Computed values

copper manganese oxide (Cu₂Mn₂O₇) (C2/c); r2SCAN+U; M_tot per f.u. 0.00 μ_B
cobalt oxide (Co₃O₄) (Fd-3m); DFT (LDA) (remark: in its own antiferromagnetic order); M_tot per f.u. 0.00 μ_B
vanadium molybdenum oxide (V₂MoO₆) (P4₂/mnm); r2SCAN+U; M_tot per f.u. 4.00 μ_B
intermetallic Cr₅Au₃ (P4/mmm); PBEsol+SOC (remark: doubtful: the run may have ended in a false, metastable or unconverged electronic or spin state; another spin order may be lower); M_tot per f.u. 3.02 μ_B
Ca3TlN (Pm-3m); DFT-r2SCAN; M_tot per f.u. 0.00 μ_B
intermetallic Ti₃Cu₂Al₃ (P3m1); DFT-HSE06 (remark: another spin order may be lower); M_tot per f.u. 2.73 μ_B
lanthanum molybdenum sulfide (La₃MoS₆) (P2/m); r2SCAN+rVV10; M_tot per f.u. 0.00 μ_B
copper indium telluride (CuIn₃Te₅) (P6₃/mmc); r2SCAN+rVV10; M_tot per f.u. 0.00 μ_B